Computed values

When As2O3 (phase not stated) is measured, the formation enthalpy is -157 kcal/mol (298 K). We ran r2SCAN+rVV10 on As2O3 [Cc] (no spin) and found that its formation energy is -1.29 eV/atom.
We ran WC on trigonal ScAl<sub>2</sub>N<sub>3</sub> [P3m1, No. 156] (at the lattice parameters of GaAl<sub>2</sub>N<sub>3</sub>) and found that its calculated smallest direct gap is 3.020 eV.
When the (100) surface of MnPBr [Pca21] (5.8 Å film) is calculated with DFT (PBE) (remark: not the ground state), the largest spin moment on one atom is 2.999 μB.
When trigonal LuAlTeO<sub>6</sub> [P312, No. 149] is calculated with r2SCAN+rVV10, the volume is 11.4 Å³/atom.
When rhombohedral Ce<sub>3</sub>N<sub>4</sub> [R-3m, No. 166] is calculated with r2SCAN meta-GGA, the density is 7.36 g/cm³, the energy above competing phases is -96 meV/atom and the cohesive energy is 6.02 eV/atom.
When tetragonal Cs<sub>2</sub>BeMn<sub>2</sub>Te<sub>4</sub> [P4<sub>2</sub>/nnm, No. 134] (transition: Néel) is calculated with r2SCAN+rVV10 fit to orders, the mean-field Néel temperature by the fit to orders is 354 K, the Curie-Weiss temperature by the fit to orders is -418 K, the magnon bandwidth by the fit to orders is 37 meV and the magnon speed by the fit to orders is 16.7 km/s.
We ran r2SCAN meta-GGA on orthorhombic Cs<sub>2</sub>BiOF<sub>3</sub> [Pmc2<sub>1</sub>, No. 26] and found that its density is 5.60 g/cm³, its energy above competing phases is 79 meV/atom and its cohesive energy is 3.70 eV/atom.
We ran r2SCAN+rVV10 on B1 TaC and found that its calculated band gap is 0.00 eV.
We ran DFT (PBE) on hexagonal LiCa<sub>2</sub>N<sub>3</sub> [P6<sub>3</sub>/mmc, No. 194] and found that its formation energy is -0.59 eV/atom.
We ran MACE-MPA-0 (machine-learned potential) on Ba2RuNbO6 [P4/mmm] and found that its lowest optical phonon at the zone centre (negative if imaginary) is 87.18 cm⁻¹.
When hexagonal Hf<sub>2</sub>NbHS<sub>6</sub> [P6<sub>3</sub>/mmc, No. 194] is calculated with r2SCAN+D4, the mean electron effective mass is 0.59 m_e.
When TiO2 (I41/amd) is measured, the static permittivity is 31 (anatase, average over directions). When anatase TiO<sub>2</sub> [I4<sub>1</sub>/amd, No. 141] (relaxed from anatase) is calculated with DFT (PBEsol), the static dielectric constant is 48.5.
We ran VASP (PBEsol with hybrid band edges) on GaAs–GaP alloy (25% GaP) doped with Mg to 10^19.25 cm⁻³ and grown at 725 °C at anion share 0.7 and found that its log10 of the holes per cm³ is 18.74, its acceptor level is 0.0250 eV, its log10 of the compensating charge per cm³ is 18.67 and its supersaturation is 0.284 eV.
When rhombohedral Co<sub>9</sub>Ni<sub>7</sub>H<sub>4</sub> [R3m, No. 160] (u: 6.9, double counting: fixed, kelvin: 600) is calculated with PBEsol+DMFT at 600 K with U = 6.9 eV and a fixed double counting, paramagnetic, the paramagnet's gap by DMFT is 0.0 eV, the mass enhancement by DMFT is 2.09, the electronic heat capacity coefficient γ by DMFT, per formula unit is 201.6 mJ/(mol K²), the paramagnet's largest lasting local moment along one axis by DMFT is 0.87 μB and the largest instantaneous local moment along one axis by DMFT is 1.66 μB.
We ran r2SCAN meta-GGA on ScPtAl [P63/mmc] and found that its density is 8.62 g/cm³, its energy above competing phases is 71 meV/atom, its cohesive energy is 5.59 eV/atom and its states at Fermi level is 0.39 per eV per atom.
When cubic EuCoO<sub>3</sub> [Pm-3m, No. 221] is calculated with DFT (PBE), the formation energy is -1.89 eV/atom.